DFT results

compound	method	highest phonon at Γ without the LO shift by r2SCAN [cm⁻¹]	most imaginary phonon (negative, or 0 if there is none) by r2SCAN [cm⁻¹]	frequency of the lowest optical phonon at the zone's centre by r2SCAN (negative if imaginary) [cm⁻¹]	top of the phonon spectrum by r2SCAN [cm⁻¹]	lowest phonon among the waves that double the cell (negative if imaginary) by r2SCAN [cm⁻¹]	frequency of the octahedra's tilt by r2SCAN (negative if imaginary) [cm⁻¹]
cubic strontium stannate	r2SCAN, harmonic	703	-169	84	831	-169	-169